First-principles data

| compound | space group | method | result |
|---|---|---|---|
| EuGe2Li | Pnma | r²SCAN | log moment slope with log volume 0.05; hydrostatic bulk modulus 45.2 GPa |
| Au2Ce3Sb3 | P6_3/mmc | r2SCAN+rVV10 | log moment slope with log volume 0.19; hydrostatic bulk modulus 67.2 GPa |
| CuNY2 | Cmcm | r²SCAN | log moment slope with log volume 5.22; hydrostatic bulk modulus 97.6 GPa |
| Ca2NbO6Ru | P2_1/m | r²SCAN | log moment slope with log volume 0.11 |
| MnNiP | Pnma | r²SCAN | log moment slope with log volume 0.97; hydrostatic bulk modulus 135 GPa |
| BaCo8P4 | I4/m | r²SCAN | log moment slope with log volume 3.80; hydrostatic bulk modulus 150 GPa |
| YSc12In3 | P4/mmm | r²SCAN | log moment slope with log volume 0.06; hydrostatic bulk modulus 59.7 GPa |
| FeGaNi4 | C2/m | r²SCAN | log moment slope with log volume 0.95; hydrostatic bulk modulus 193 GPa |